Simulation summary

| formula | symmetry | case | method | remark | result |
|---|---|---|---|---|---|
| 1T-platinum disulfide | - | vacancy on the S sublattice (V$_{S}$) | r2SCAN+rVV10 with HSE06 band edges | - | number of unpaired electrons in the 0 charge state 0.00; number of unpaired electrons in the -1 charge state 1 |
| fergusonite LuNbO4 | C2/c | Zr on Lu's site | r2SCAN with HSE06 band edges | further charges may be stable | number of unpaired electrons in the +1 charge state 0.00; number of unpaired electrons in the 0 charge state 1 |
| Mg$_{2}$Ti$_{3}$O$_{8}$ | P6$_{3}$mc, #186 | vacancy on the O sublattice (V$_{O}$), 6c (0.16, 0.84, 0.27) | r2SCAN with HSE06 band edges | further charges may be stable | number of unpaired electrons in the +2 charge state 0.00; number of unpaired electrons in the +1 charge state 1 |
| BaHfN$_{2}$ | P4/nmm, #129 | Hf-site Al (Al$_{Hf}$) | r2SCAN with HSE06 band edges | - | number of unpaired electrons in the 0 charge state 1; number of unpaired electrons in the -1 charge state 0.00 |
| Zr$_{5}$Ti$_{7}$O$_{24}$ | Pc, #7 | vacancy on the Zr sublattice (V$_{Zr}$), at (0.78, 0.25, 0.72), Wyckoff 2a | r2SCAN with HSE06 band edges | - | number of unpaired electrons in the +4 charge state 0.00; number of unpaired electrons in the +3 charge state 1; number of unpaired electrons in the +2 charge state 0.00; number of unpaired electrons in the 0 charge state 0.00; number of unpaired electrons in the -2 charge state 0.00; number of unpaired electrons in the -4 charge state 0.00 |
| Ba$_{3}$ZnPtO$_{6}$ | R$\bar{3}$c, #167 | Zn-site Li (Li$_{Zn}$) | r2SCAN with HSE06 band edges | - | number of unpaired electrons in the 0 charge state 1; number of unpaired electrons in the -1 charge state 0.00 |
| wolframite-type MgMoO4 | P2/c | Li on Mg's site | r2SCAN with HSE06 band edges | - | number of unpaired electrons in the +1 charge state 0.00; number of unpaired electrons in the 0 charge state 1; number of unpaired electrons in the -1 charge state 0.00 |
| ordered Ba$_{0.25}$Sr$_{0.75}$F$_{2}$ | Pm$\bar{3}$m, #221 | F-site S (S$_{F}$) | r2SCAN with HSE06 band edges | further charges may be stable | number of unpaired electrons in the +3 charge state 0.00; number of unpaired electrons in the +2 charge state 1; number of unpaired electrons in the +1 charge state 0.00; number of unpaired electrons in the 0 charge state 1; number of unpaired electrons in the -1 charge state 0.00 |
| Na$_{4}$AgF$_{5}$ | Immm, #71 | F-site S (S$_{F}$), 2d position, fractional coordinates 0.5, 0, 0.5 | r2SCAN with HSE06 band edges | further charges may be stable | number of unpaired electrons in the 0 charge state 1; number of unpaired electrons in the -1 charge state 0.00 |
| T2-MgAl$_{2}$C$_{2}$ | - | C-site B (B$_{C}$) | r2SCAN with HSE06 band edges | - | number of unpaired electrons in the +1 charge state 2; number of unpaired electrons in the 0 charge state 1; number of unpaired electrons in the -1 charge state 0.00 |
| antifluorite dicalcium germanide | - | Ge-site B (B$_{Ge}$) | r2SCAN with HSE06 band edges | - | number of unpaired electrons in the +1 charge state 2; number of unpaired electrons in the 0 charge state 1; number of unpaired electrons in the -1 charge state 0.00 |
| In$_{6}$MoO$_{12}$ | R$\bar{3}$, #148 | In-site Mn (Mn$_{In}$) | r2SCAN with HSE06 band edges | further charges may be stable | number of unpaired electrons in the +3 charge state 1; number of unpaired electrons in the +2 charge state 2; number of unpaired electrons in the +1 charge state 3; number of unpaired electrons in the 0 charge state 4 |
| dolomite (calcium magnesium carbonate) | - | Mg interstitial (Mg$_{i}$) | r2SCAN with HSE06 band edges | further charges may be stable | number of unpaired electrons in the +2 charge state 0.00; number of unpaired electrons in the +1 charge state 1; number of unpaired electrons in the 0 charge state 0.00 |
| La$_{3}$YO$_{6}$ | Ia$\bar{3}$, #206 | vacancy on the O sublattice (V$_{O}$) | r2SCAN with HSE06 band edges | further charges may be stable | number of unpaired electrons in the +2 charge state 0.00; number of unpaired electrons in the +1 charge state 1; number of unpaired electrons in the 0 charge state 0.00 |
| α-Si3N4 | P31c | K on Si's site, site 6c at 0.08 0.51 0 | r2SCAN with HSE06 band edges | further charges may be stable | number of unpaired electrons in the 0 charge state 1; number of unpaired electrons in the -1 charge state 0.00; number of unpaired electrons in the -2 charge state 1; number of unpaired electrons in the -3 charge state 0.00 |
| Cu$_{2}$GaBS$_{4}$ | I$\bar{4}$, #82 | S-site N (N$_{S}$) | r2SCAN with HSE06 band edges | further charges may be stable | number of unpaired electrons in the 0 charge state 1; number of unpaired electrons in the -1 charge state 0.00 |
| ordered CdGe$_{0.5}$Si$_{0.5}$P$_{2}$ | I$\bar{4}$, #82 | vacancy on the Si sublattice (V$_{Si}$) | r2SCAN with HSE06 band edges | - | number of unpaired electrons in the +2 charge state 0.00; number of unpaired electrons in the +1 charge state 1; number of unpaired electrons in the 0 charge state 0.00; number of unpaired electrons in the -1 charge state 1; number of unpaired electrons in the -2 charge state 0.00; number of unpaired electrons in the -4 charge state 0.00 |
| NaS$_{2}$ (sodium tetrasulfide) | I$\bar{4}$2d, #122 | S-site Cl (Cl$_{S}$), 16e Wyckoff site, (x, y, z) = (0.03, 0.25, 0.3) | r2SCAN with HSE06 band edges | further charges may be stable | number of unpaired electrons in the 0 charge state 1; number of unpaired electrons in the -1 charge state 0.00 |
| Cs3ZnH5 | I4/mcm | Al on Zn's site | r2SCAN with HSE06 band edges | further charges may be stable | number of unpaired electrons in the +1 charge state 0.00; number of unpaired electrons in the 0 charge state 1 |
| Ba$_{2}$CaPd$_{3}$O$_{6}$ | Fmmm, #69 | Ca-site La (La$_{Ca}$) | r2SCAN with HSE06 band edges | further charges may be stable | number of unpaired electrons in the +1 charge state 0.00; number of unpaired electrons in the 0 charge state 1 |
| BaGeSi$_{3}$O$_{9}$ | P$\bar{6}$c2, #188 | Si-site Al (Al$_{Si}$) | r2SCAN with HSE06 band edges | further charges may be stable | number of unpaired electrons in the 0 charge state 1; number of unpaired electrons in the -1 charge state 0.00 |
| RbDyO2 | R-3m | N on O's site | r2SCAN with HSE06 band edges | - | number of unpaired electrons in the +2 charge state 1; number of unpaired electrons in the +1 charge state 2; number of unpaired electrons in the 0 charge state 1; number of unpaired electrons in the -1 charge state 0.00 |
| ordered Mg$_{0.5}$Hg$_{0.5}$Te | I$\bar{4}$2d, #122 | Te on the Hg site (Te$_{Hg}$) | r2SCAN+rVV10 with HSE06 band edges | further charges may be stable | number of unpaired electrons in the +2 charge state 0.00; number of unpaired electrons in the +1 charge state 1; number of unpaired electrons in the 0 charge state 0.00; number of unpaired electrons in the -2 charge state 0.00 |
| chalcopyrite Ga$_{0.5}$Al$_{0.5}$N | - | Ga-site Mn (Mn$_{Ga}$) | r2SCAN with HSE06 band edges | - | number of unpaired electrons in the +2 charge state 2; number of unpaired electrons in the +1 charge state 3; number of unpaired electrons in the 0 charge state 4; number of unpaired electrons in the -1 charge state 5 |